| compound | space group | theory | result |
|---|---|---|---|
| tetragonal Ir5TaTi4 | P4/mmm | DFT-r2SCAN | interband ε2 at 3 eV 24; interband ε2 at 5 eV 15 |
| orthorhombic Al4Au4Pd3 | Immm | DFT-r2SCAN | interband ε2 at 3 eV 12; interband ε2 at 5 eV 5.9 |
| orthorhombic PtRhHf2 | Cmcm | DFT-r2SCAN | interband ε2 at 3 eV 13; interband ε2 at 5 eV 13 |
| rhombohedral ZnIr2MgSc4 | R-3m | DFT-r2SCAN | interband ε2 at 0.5 eV 51; interband ε2 at 0.75 eV 35; interband ε2 at 1 eV 26; interband ε2 at 1.25 eV 16; interband ε2 at 1.5 eV 12; interband ε2 at 2 eV 11 |
| orthorhombic Zn3PtSc2 | Fmmm | DFT-r2SCAN | interband ε2 at 3 eV 9.5; interband ε2 at 5 eV 9.7 |
| SrMo6Te8 | R-3 | r2SCAN+rVV10 | interband ε2 at 0.5 eV 12; interband ε2 at 0.75 eV 8.9; interband ε2 at 1 eV 8.4; interband ε2 at 1.25 eV 4.9; interband ε2 at 1.5 eV 5.7; interband ε2 at 2 eV 9.2 |
| tetragonal Pd2RhSrB | P4/mmm | DFT-r2SCAN | interband ε2 at 3 eV 9.9; interband ε2 at 5 eV 4.3 |
| In4GaSn4 | P2/m | DFT-r2SCAN | interband ε2 at 0.5 eV 167; interband ε2 at 0.75 eV 83; interband ε2 at 1 eV 52; interband ε2 at 1.25 eV 44; interband ε2 at 1.5 eV 37; interband ε2 at 2 eV 25 |
| cubic Sn2La6ON | Fm-3m | r2SCAN+rVV10 | interband ε2 at 3 eV 12; interband ε2 at 5 eV 7.1 |
| cubic SnTaFe2 | Fm-3m | DFT-r2SCAN | interband ε2 at 0.5 eV 29; interband ε2 at 0.75 eV 24; interband ε2 at 1 eV 23; interband ε2 at 1.25 eV 21; interband ε2 at 1.5 eV 22; interband ε2 at 2 eV 20 |
| orthorhombic AuCaGe | Imm2 | DFT-r2SCAN | interband ε2 at 0.5 eV 8.8; interband ε2 at 0.75 eV 13; interband ε2 at 1 eV 22; interband ε2 at 1.25 eV 17; interband ε2 at 1.5 eV 10; interband ε2 at 2 eV 16 |
| tetragonal Al4IrGe | I41/amd | DFT-r2SCAN | interband ε2 at 0.5 eV 35; interband ε2 at 0.75 eV 13; interband ε2 at 1 eV 7.8; interband ε2 at 1.25 eV 8.5; interband ε2 at 1.5 eV 8.6; interband ε2 at 2 eV 14 |